r²SCAN+rVV10 predicts that ordered LiHg$_{0.5}$Zn$_{0.5}$ (space group F$\bar{4}$3m, cubic) has an optical transmission window width above the lowest-energy plasmon of 0.00 eV, an energy width of the hyperbolic regime of 0.00 eV, a CIELAB chroma of 12, a CIELAB lightness of 95, an a* (redness/greenness) of -3 and a yellowness (b*) of 11. r²SCAN gives delta-TaN an optical transmission window width above the lowest-energy plasmon of 0.00 eV, an energy width of the hyperbolic regime of 0.00 eV, a CIELAB lightness of 96 and a lowest plasma energy ħω_p over all polarisations of 10.99 eV. r²SCAN+rVV10 predicts that the sodium copper sulfide NaCu$_2$S$_2$ (space group P$\bar{3}$m1, trigonal) has an optical transmission window width above the lowest-energy plasmon of 0.18 eV, an energy width of the hyperbolic regime of 0.55 eV, a CIELAB chroma of 2, an a* (redness/greenness) of 2, a yellowness (b*) of 0.00 and a lowest plasma energy ħω_p over all polarisations of 1.56 eV. r²SCAN+rVV10 gives the calcium gold phosphide CaAu$_3$P$_2$ (space group P6$_3$/mmc, hexagonal) an optical transmission window width above the lowest-energy plasmon of 0.00 eV, an energy width of the hyperbolic regime of 0.37 eV, a CIELAB chroma of 13, a CIELAB lightness of 62, an a* (redness/greenness) of -8 and a yellowness (b*) of -11. r²SCAN predicts that the scandium hafnium nitride ScHfN$_2$ (space group Fd$\bar{3}$m, cubic) has an optical transmission window width above the lowest-energy plasmon of 0.48 eV, an energy width of the hyperbolic regime of 0.00 eV, a CIELAB chroma of 99, a CIELAB lightness of 90, an a* (redness/greenness) of -8 and a yellowness (b*) of 99. r²SCAN+rVV10 gives the cesium copper selenide Cs$_2$Cu$_3$Se$_3$ (space group Cm, monoclinic) an optical transmission window width above the lowest-energy plasmon of 1.25 eV, an energy width of the hyperbolic regime of 1.21 eV, a CIELAB chroma of 14, a CIELAB lightness of 41, an a* (redness/greenness) of -4 and a yellowness (b*) of -13. r²SCAN gives KGaAs (space group P-6m2) an optical transmission window width above the lowest-energy plasmon of 0.25 eV, an energy width of the hyperbolic regime of 0.24 eV, a CIELAB chroma of 12, a CIELAB lightness of 55, an a* (redness/greenness) of -3 and a yellowness (b*) of -12. r²SCAN+rVV10 gives Sc2NCl2 (space group P-3m1) an optical transmission window width above the lowest-energy plasmon of 0.43 eV, an energy width of the hyperbolic regime of 1.33 eV, a CIELAB chroma of 14, a CIELAB lightness of 46, an a* (redness/greenness) of 3 and a yellowness (b*) of -13.